Compound	Symmetry	Theory	Layer thickness d (between outermost atomic centres) [Å]	d$_{interlayer}$ (bulk) [Å]	Closest interlayer contact distance [Å]
monoclinic PdS$_{2}$ (palladium sulfide)	#12	r2SCAN+rVV10	1.52	3.73	3.11
orthorhombic GeS	#44	r2SCAN+rVV10	2.60	6.01	3.45